- Ruddlesden–Popper V<sub>2</sub>Sr<sub>3</sub>O<sub>7</sub> (I4/mmm, No. 139): GGA-PBE (remark: other calculations of this phase find no net moment) magnetic moment 1.35 μB/formula unit
- MnK<sub>2</sub>FCl<sub>4</sub> (P4/mmm, No. 123): OFR2 (remark: another spin order may be lower) magnetic moment 4.0 μB/formula unit
- La<sub>21</sub>As<sub>16</sub>Te<sub>8</sub> (P-3m1, No. 164): r²SCAN+rVV10 magnetic moment 0.00 μB/formula unit
- PuHgTl<sub>2</sub>Se<sub>4</sub> (P2/m, No. 10): r²SCAN+rVV10 magnetic moment 0.00 μB/formula unit